Simulation summary

| Crystal | Space group | Functional | Result |
|---|---|---|---|
| In₅Te | Cmmm, No. 65 | r2SCAN | electrons per atom (filled shells, Te 5p) 4.1; band centre from the Fermi level (filled shells, Te 5p) -3.04 eV |
| Sr₂IrZn₃ | Fmmm, No. 69 | r2SCAN | electrons per atom (filled shells, Ir 5d) 8.8; band centre from the Fermi level (filled shells, Ir 5d) -1.88 eV; electrons per atom (filled shells, Zn 3d) 10; band centre from the Fermi level (filled shells, Zn 3d) -7.44 eV |
| LaMgGa | Pnma, No. 62 | r2SCAN | electrons per atom (filled shells, La 5d) 2.3; band centre from the Fermi level (filled shells, La 5d) -1.76 eV; electrons per atom (filled shells, La 4f) 0.1; band centre from the Fermi level (filled shells, La 4f) -1.11 eV; electrons per atom (filled shells, Ga 4s) 1.3; band centre from the Fermi level (filled shells, Ga 4s) -6.15 eV |
| Ti₅Ni₄Ir | P4/mmm, No. 123 | r2SCAN | electrons per atom (filled shells, Ti 3d) 2.9; band centre from the Fermi level (filled shells, Ti 3d) -2.40 eV; electrons per atom (filled shells, Ni 3d) 8.8; band centre from the Fermi level (filled shells, Ni 3d) -2.49 eV; electrons per atom (filled shells, Ir 5d) 7.9; band centre from the Fermi level (filled shells, Ir 5d) -4.08 eV |
| CsRbMgPb | P2₁/m, No. 11 | r2SCAN | electrons per atom (filled shells, Pb 6p) 4.0; band centre from the valence band top (filled shells, Pb 6p) -0.69 eV |
| Ba2PdPtAu6 | C2/m | r2SCAN | electrons per atom (filled shells, Au 5d) 9.8; band centre from the Fermi level (filled shells, Au 5d) -4.44 eV |
| Mg3Au4Zn7 | C2/m | r2SCAN | electrons per atom (filled shells, Au 5d) 9.8; band centre from the Fermi level (filled shells, Au 5d) -5.20 eV; electrons per atom (filled shells, Zn 3d) 10; band centre from the Fermi level (filled shells, Zn 3d) -7.82 eV |
| GaV₂Te₄ | C2/m, No. 12 | r2SCAN+rVV10 | electrons per atom (filled shells, Ga 4s) 1.6; band centre from the Fermi level (filled shells, Ga 4s) -4.86 eV; electrons per atom (filled shells, Ga 4p) 1.6; electrons per atom (filled shells, V 3d) 3.8; band centre from the Fermi level (filled shells, V 3d) -1.58 eV; electrons per atom (filled shells, Te 5s) 1.8 |
| La₇Bi₃N₂ | I4/mmm, No. 139 | r2SCAN+rVV10 | electrons per atom (filled shells, Bi 6p) 3.6; band centre from the Fermi level (filled shells, Bi 6p) -2.68 eV; electrons per atom (filled shells, N 2p) 3.8; band centre from the Fermi level (filled shells, N 2p) -3.42 eV |
| La₆Sn₂AsSe₃ | C2/m, No. 12 | r2SCAN+rVV10 | electrons per atom (filled shells, Se 4p) 4.5; band centre from the Fermi level (filled shells, Se 4p) -3.97 eV |
| C₁₆H₁₅NO₂S | P1̄, No. 2 | r2SCAN+rVV10 | electrons per atom (filled shells, C 2p) 2.8; band centre from the valence band top (filled shells, C 2p) -4.56 eV; electrons per atom (filled shells, H 1s) 0.7; band centre from the valence band top (filled shells, H 1s) -4.86 eV; electrons per atom (filled shells, O 2p) 4.5; band centre from the valence band top (filled shells, O 2p) -3.65 eV |
| Co4NiIr3 | C2/m | r2SCAN | electrons per atom (filled shells, Co 3d) 7.6; band centre from the Fermi level (filled shells, Co 3d) -3.04 eV; electrons per atom (filled shells, Ni 3d) 8.8; band centre from the Fermi level (filled shells, Ni 3d) -2.19 eV; electrons per atom (filled shells, Ir 5d) 8.1; band centre from the Fermi level (filled shells, Ir 5d) -3.42 eV |
| Pr₂Te₄O₁₁ | C2/c, No. 15 | r2SCAN | electrons per atom (filled shells, Pr 5d) 1.1; band centre from the valence band top (filled shells, Pr 5d) -3.12 eV; electrons per atom (filled shells, Te 5s) 1.3; band centre from the valence band top (filled shells, Te 5s) -8.06 eV; electrons per atom (filled shells, Te 5p) 1.9; band centre from the valence band top (filled shells, Te 5p) -4.13 eV |
| SmRu₂P₂ | I4/mmm, No. 139 | r2SCAN | electrons per atom (filled shells, Sm 5d) 2.2; band centre from the Fermi level (filled shells, Sm 5d) -3.30 eV; electrons per atom (filled shells, Ru 4d) 7.4; band centre from the Fermi level (filled shells, Ru 4d) -3.26 eV; electrons per atom (filled shells, P 3p) 3.3; band centre from the Fermi level (filled shells, P 3p) -5.39 eV |
| ZrZn | Pnma, No. 62 | r2SCAN | electrons per atom (filled shells, Zr 4d) 3.4; band centre from the Fermi level (filled shells, Zr 4d) -1.58 eV; electrons per atom (filled shells, Zn 3d) 9.9; band centre from the Fermi level (filled shells, Zn 3d) -7.27 eV |
| TmZnGa | P6₃/mmc, No. 194 | r2SCAN | electrons per atom (filled shells, Tm 5d) 2.3; band centre from the Fermi level (filled shells, Tm 5d) -2.39 eV; electrons per atom (filled shells, Zn 3d) 9.9; band centre from the Fermi level (filled shells, Zn 3d) -7.57 eV; electrons per atom (filled shells, Ga 4s) 1.2; band centre from the Fermi level (filled shells, Ga 4s) -6.81 eV |
| Sc₂WMoC₃ | Cm, No. 8 | r2SCAN | electrons per atom (filled shells, Sc 3d) 1.8; band centre from the Fermi level (filled shells, Sc 3d) -2.75 eV; electrons per atom (filled shells, W 5d) 4.7; band centre from the Fermi level (filled shells, W 5d) -3.60 eV; electrons per atom (filled shells, Mo 4d) 5.0; band centre from the Fermi level (filled shells, Mo 4d) -3.32 eV |
| NbCo₃In₂ | P4/mmm, No. 123 | r2SCAN | electrons per atom (filled shells, In 5p) 2.4; band centre from the Fermi level (filled shells, In 5p) -3.93 eV |
| Ca₃SbAs | Cmce, No. 64 | r2SCAN+rVV10 | electrons per atom (filled shells, Sb 5s) 1.8; band centre from the valence band top (filled shells, Sb 5s) -8.24 eV; electrons per atom (filled shells, Sb 5p) 4.9; band centre from the valence band top (filled shells, Sb 5p) -1.33 eV; electrons per atom (filled shells, As 4s) 1.8; band centre from the valence band top (filled shells, As 4s) -9.78 eV |
| ScMn₂GeC | Cmcm, No. 63 | r2SCAN | electrons per atom (filled shells, Ge 4p) 3.2; band centre from the Fermi level (filled shells, Ge 4p) -3.47 eV; electrons per atom (filled shells, C 2p) 3.4; band centre from the Fermi level (filled shells, C 2p) -3.26 eV |
| La₄IrSi₃ | Pmm2, No. 25 | r2SCAN | electrons per atom (filled shells, La 5d) 2.2; band centre from the Fermi level (filled shells, La 5d) -2.00 eV; electrons per atom (filled shells, La 4f) 0.2; band centre from the Fermi level (filled shells, La 4f) -1.65 eV; electrons per atom (filled shells, Ir 5d) 8.0; band centre from the Fermi level (filled shells, Ir 5d) -2.70 eV |
| Hf₂Pd₂Zn₃ | C2/m, No. 12 | r2SCAN | electrons per atom (filled shells, Hf 5d) 3.3; band centre from the Fermi level (filled shells, Hf 5d) -2.33 eV; electrons per atom (filled shells, Pd 4d) 9.3; band centre from the Fermi level (filled shells, Pd 4d) -3.96 eV; electrons per atom (filled shells, Zn 3d) 9.9; band centre from the Fermi level (filled shells, Zn 3d) -7.49 eV |
| MnVO4 | Cm | r2SCAN+U | electrons per atom (filled shells, Mn 3d) 4.9; band centre from the valence band top (filled shells, Mn 3d) -3.92 eV; electrons per atom (filled shells, V 3d) 2.8; band centre from the valence band top (filled shells, V 3d) -4.58 eV; electrons per atom (filled shells, O 2p) 4.9; band centre from the valence band top (filled shells, O 2p) -3.81 eV |
| HfZrGe | I4/mmm, No. 139 | r2SCAN | electrons per atom (filled shells, Ge 4p) 3.1; band centre from the Fermi level (filled shells, Ge 4p) -2.79 eV |